Q: What does SCAN give for GaBN$_{2}$ (#115) (remark: doubtful: it includes the strain energy of another functional's geometry)?
A: The E$_{form}$ is -0.58 eV per atom.

Task: estimate the BEEF-vdW result for Zr$_{2}$InN MAX phase.
Answer: N(E) within ~0.2 eV of E$_{F}$ 0.429 states/eV per atom

Q: What does LAK give for monoclinic WO$_{3}$ (#14) (r²SCAN-relaxed geometry)?
A: The theoretical smallest direct gap is 2.25 eV.
Measurements on WO3 (P21/c) find a smallest direct gap of 3.5 eV (direct optical gap, photoelectrochemical).

Q: What does r²SCAN+rVV10 give for C18H42N4O4 (P-1)?
A: The bulk modulus is 18 GPa.

Q: What does MS1 give for Cd$_{4}$BeS$_{5}$ (#119) (remark: doubtful: it includes the strain energy of another functional's geometry)?
A: The E$_{form}$ is -0.68 eV per atom.

Task: estimate the r²SCAN+rVV10 result for InBi (#225).
Answer: net spin moment 0.00 μB/atom

Q: What does HSE06 give for Zn on Si's site next to interstitial H in diamond cubic Si (Fd-3m) (remark: shallow levels aren't counted)?
A: The maximum stable defect charge q is 0 e and the lowest charge at which the defect is stable is -1 e.

Task: estimate the r²SCAN result for Ca$_{5}$Ge$_{3}$H (#140).
Answer: log-log slope of magnetic moment versus volume 0.37 and inverse volume compressibility 45.3 GPa

Q: What does r²SCAN give for Rh$_{2}$VAl (#139)?
A: The CIELAB lightness L* is 80, the a* value is -2, the CIE 1976 b* coordinate is 1 and the CIELAB chroma C* is 2.

Q: What does RPBE give for Sm2O3 (C2/m)?
A: The E$_{form}$ is -3.21 eV per atom.
Measurements on Sm2O3 (C2/m) find a formation enthalpy of -433.9 kcal/mol (monoclinic, 298.15 K).

Q: What does r²SCAN give for YMgIr$_{2}$Ga$_{2}$ (#164)?
A: The plasma frequency ω$_{p}$ is 3.78 eV, the √⟨v_F²⟩ is 6.70 ×10⁵ m/s, the ρ$_{0λ}$ product is 24.5 ×10⁻¹⁶ Ω m², the lowest plasma frequency ω$_{p}$ is 1.96 eV, the highest plasma frequency ω$_{p}$ in any direction is 4.42 eV and the product of bulk resistivity and mean free path (ρ$_{0λ}$) along the optimal axis is 18.5 ×10⁻¹⁶ Ω m².

Task: estimate the r²SCAN result for LaPd6Te2 (I4mm).
Answer: V$_{zz}$ at the La nucleus -1.59 ×10²¹ V/m², η$_{Q}$(La) 0.00, magnitude of the La quadrupole coupling constant 7.90 MHz and highest nuclear quadrupole resonance frequency of lanthanum 1.69 MHz

Q: What does r²SCAN with HSE06 band edges give for the point defect F$_{\mathrm{O}}$ in Sc$_{2}$(SeO$_{3}$)$_{3}$ (#176) (12i site, fractional coordinates 0.17, 0.75, 0.58, growth regime where this defect forms most readily)?
A: The formation energy (E$_{F}$ = E$_{g}$/2) is 1.39 eV.

Task: estimate the LDA result for CaCoPtSi$_{2}$ (#119).
Answer: net spin moment 0.08 μB/atom

Q: What does r²SCAN give for YBiAl$_{2}$O$_{6}$ (#31)?
A: The E$_{form}$ is -2.93 eV per atom.

Task: estimate the PBEsol result for Ti$_{3}$FeTe$_{6}$ (#148).
Answer: average volume per atom 22.1 Å³/atom

Task: estimate the r²SCAN result for Mo$_{3}$Mn$_{3}$B$_{4}$ (#38).
Answer: density of states at the Fermi level 0.31 per eV per atom

Q: What does r²SCAN+D3 give for Sc$_{2}$Co (#140) (remark: in its own antiferromagnetic order)?
A: The net spin moment is 0.00 μB/atom.

Task: estimate the PBEsol result for LaNiCd (#189).
Answer: average volume per atom 21.2 Å³/atom

Task: estimate the r²SCAN result for ScTaNi₄Al₂ (P4/mmm).
Answer: nearest-neighbour bond length d(Ni–Al) 2.53 Å, nearest-neighbour bond length d(Ta–Ni) 2.53 Å and nearest-neighbour bond length d(Sc–Ni) 2.65 Å

Q: What does r²SCAN give for LaCu$_{2}$BiO$_{2}$Te$_{2}$ (#35) (ordered, space group P4mm)?
A: The unit cell dimension a is 5.818 Å, the lattice parameter b is 5.819 Å, the lattice constant c is 9.481 Å, the D$_{calc}$ is 7.885 g/cc and the average nearest-neighbor distance is 2.507 Å.

Task: estimate the r²SCAN+rVV10 with HSE06 band edges result for the point defect Tm$_{\mathrm{Cd}}$ in Cd$_{2}$GeSiAs$_{4}$ (#82) (2c site at fractional coordinates (0, 0.5, 0.25), growth optimized for forming this defect).
Answer: defect formation energy at the valence band maximum (q = +1) 1.36 eV, defect formation energy at the valence band maximum (q = 0) 2.36 eV and defect formation energy at the valence band maximum (q = -1) 3.83 eV

Q: What does r²SCAN give for NaTi$_{2}$N$_{3}$ (#63)?
A: The theoretical smallest direct gap is 0.26 eV.

Q: What does HSE06 give for Ti4Si2CN (P-3m1)?
A: The bulk modulus is 194 GPa.

Q: What does r²SCAN+rVV10 with HSE06 band edges give for cubic GaSb (100)/cubic RbF (100)?
A: The valence band offset (GaSb relative to RbF) is 4.75 eV and the conduction band offset (GaSb relative to RbF) is -2.38 eV.

Q: What does r²SCAN+U+rVV10 give for Rb3AgMn2Br9 (P-3m1)?
A: The product of resistivity and electron mean free path along the least favourable axis is 97.5 ×10⁻¹⁶ Ω m² and the spin polarization P of the electric current is 100 %.

Task: estimate the r²SCAN+rVV10 result for amorphous silicon-carbon (50 at.% Si and 50 at.% C, 2.720 g/cc) (remark: a learned potential made the glass).
Answer: E 264 GPa, average nearest-neighbor bond length 1.932 Å, energy of formation ΔE$_{f}$ 0.186 eV per atom and pressure -11 GPa

Task: estimate the r²SCAN+rVV10 result for Rb$_{3}$NI (#2).
Answer: density of states at the Fermi level with spin-orbit coupling 0.37 per eV per atom

Task: estimate the r²SCAN result for MgPd$_{3}$Cu$_{2}$ (#164).
Answer: nearest-neighbour bond length d(Pd–Cu) 2.57 Å and nearest-neighbour bond length d(Mg–Pd) 2.62 Å

Task: estimate the r²SCAN result for Y$_{3}$Pd$_{4}$ (#148).
Answer: ε$_{2}$ at 3 eV excluding the intraband (Drude) term 11 and ε$_{2}$ at 5 eV excluding the intraband (Drude) term 7.0

Task: estimate the HSE06 with spin–orbit coupling result for mobile holes (h⁺) in MgHgS$_{2}$ (#8).
Answer: absolute Seebeck coefficient S(T = 900 K) at doping level N = 1e+18 cm⁻³ 724 μV K⁻¹, absolute Seebeck coefficient S(T = 900 K) at doping level N = 1e+19 cm⁻³ 526 μV K⁻¹, absolute Seebeck coefficient S(T = 900 K) at doping level N = 1e+20 cm⁻³ 332 μV K⁻¹ and absolute Seebeck coefficient S(T = 900 K) at doping level N = 1e+21 cm⁻³ 162 μV K⁻¹

Task: estimate the r²SCAN result for CdSiN$_{2}$ (#33).
Answer: shear elastic modulus 96.8 GPa, E 248 GPa, Poisson ratio 0.28, D$_{calc}$ 5.90 g/cc, inverse volume compressibility 190 GPa and universal anisotropy factor A$_{U}$ 0.26